Simulation summary

## BaS3Sn (C2/m)
AM05 results
conventional cell volume (20 atoms): 511.2 Å³
volume per atom: 25.56 Å³

## HgSTeZn (R3m)
r²SCAN results
conventional cell volume (hexagonal axes): 325.9 Å³
number of atoms in the cell: 12
volume per atom: 27.16 Å³

## Cd3SSeTe (Imm2)
Stillinger-Weber (force field) results
conventional cell volume (12 atoms): 343.7 Å³

## Mo2Rh3 (I4/mmm)
PET-OMat-S (machine-learned potential) results
conventional cell volume (10 atoms): 150.5 Å³

## Rh5Pb3 (Pbam)
r²SCAN results
conventional cell volume: 274.9 Å³
number of atoms in the cell: 16

## Al2BCa2Ru2 (I4/mmm)
PBEsol results
conventional cell volume: 265.2 Å³
number of atoms in the cell: 14

## YbPaOs2 (Fm-3m)
r²SCAN results
conventional cell volume: 312.0 Å³
number of atoms in the cell: 16

## zinc-blende gallium nitride
GFN1-xTB (tight binding) results
conventional cell volume (Z = 4): 103.3 Å³

## EuAuGe (P-6m2)
optB86b-vdW+U results
conventional cell volume: 69.78 Å³
number of formula units Z: 1
volume per atom: 23.26 Å³

## AsLi4P3Zn4 (P-43m)
PET-OMAD-S (machine-learned potential) results
conventional cell volume (12 atoms): 187.4 Å³
volume per atom: 15.62 Å³

## Al4CoPt3 (R3)
PET-OMat-S (machine-learned potential) results
conventional cell volume (hexagonal axes, 24 atoms): 341.1 Å³
volume per atom: 14.21 Å³

## O4Pb2Pt (Pbam)
r2SCANh results
conventional cell volume (Z = 4): 461.4 Å³